Calculated properties

According to r2SCAN+rVV10 with HSE06 band edges, a vacancy on the oxygen sublattice in CsOH·3H$_{2}$O (P2$_{1}$/c, #14) (site 4e at 0.3 0.53 0.11, in the growth that favours it most) (remark: further charges may be stable) has a formation energy with Fermi level at valence band top (charge +2) of -5.57 eV and a formation energy with Fermi level at valence band top (charge 0) of 2.25 eV.
According to r2SCAN+rVV10, CsRbC$_{2}$O$_{4}$ (112) (Pnma, #62) has a surface ionization energy of 4.80 eV.
At the DFT (LDA) level, Cs$_{2}$HfF$_{4}$I$_{2}$ (I4/mmm, #139) shows a formation energy of -2.96 eV per atom.
At the DFT-HSE06 level, InMoO$_{4}$F (C2/m, #12) (+1.5% uniaxial strain along [001]) shows a theoretical band gap of 5.44 eV.
According to PBEsol0, InGa$_{4}$P$_{3}$Sb$_{2}$ (Imm2, #44) (-0.8% uniaxial strain along [001]) has a theoretical band gap of 1.34 eV.
At the DFT-PBEsol level, TiMo$_{7}$ (P4/mmm, #123) shows a lowest optical phonon at the zone centre (negative if imaginary) of 155.9 cm⁻¹.
According to r2SCAN+U, PbMgMn$_{2}$F$_{8}$ (Cmmm, #65) has an electron density of states mass of 1.6 m_e, an effective density of conduction states at 300 K of 5e+19 per cm³, a distance to the next conduction band of its spin of 1.42 eV, a hole mass of 6.5 m_e, a hole density of states mass of 14 m_e and an effective density of valence states at 300 K of 1.3e+21 per cm³.
According to DFT-HSE06, Sr2Cd2SiGe (P4mm) (on the lattice of Sr2Mg2SiGe) has a density of states within about 0.2 eV of the Fermi level of 0.159 states/eV per atom.
According to DFT-HSE06, the hydrogen-chlorine pair (H$_{\mathrm{i}}$–Cl$_{\mathrm{Se}}$) in zinc selenide (remark: Cl_Se–H_i(+2) is lower with its parts further apart; shallow levels aren't counted) has a highest stable charge of 2 e.
According to mBJ, ordered Si$_{1.5}$Ge$_{0.5}$C$_{3}$ (Cm, #8) (-2.4% uniaxial strain along [100]) has a theoretical band gap of 1.32 eV.
At the r2SCAN+U level, Sr$_{4}$CoIr$_{3}$O$_{12}$ (P$\bar{1}$, #2) shows a theoretical band gap of 0.00 eV.
At the DFT-r2SCAN level, Zr$_{4}$Al$_{2}$CN (P$\bar{3}$m1, #164) shows a resistivity times mean free path along worst axis of 20.9 ×10⁻¹⁶ Ω m².
At the DFT-r2SCAN level, Na4(AsO4)(OH) (Pnma) shows a rms displacement at 298 K (Na, a) of 0.135 Å, a rms displacement at 298 K (Na, b) of 0.130 Å, a rms displacement at 298 K (Na, c) of 0.130 Å, a rms displacement at 298 K (H, a) of 0.197 Å, a rms displacement at 298 K (H, b) of 0.216 Å and a rms displacement at 298 K (H, c) of 0.151 Å.
At the DFT-r2SCAN level, the germanium-fluorine pair (Ge$_{\mathrm{Y}}$–F$_{\mathrm{O}}$) in cubic yttrium oxide (remark: some electrons of F_O–Ge_Y(-4) may be the host's own; the host may rearrange around F_O–Ge_Y(-4); some electrons of Ge_Y(-3) may be the host's own) shows a binding energy (positive if they attract) (F_O(-1) + Ge_Y(-3) → F_O–Ge_Y(-4)) of 0.91 eV.
According to DFT-r2SCAN, Sc$_{2}$AuGa (Fm$\bar{3}$m, #225) has a nearest neighbours (Sc–Au) of 2.92 Å and a nearest neighbours (Sc–Ga) of 2.92 Å.
At the r2SCAN+SOC level, Bi4ZnO9 (P2/c) shows a r2SCAN gap with the coupling of 1.64 eV.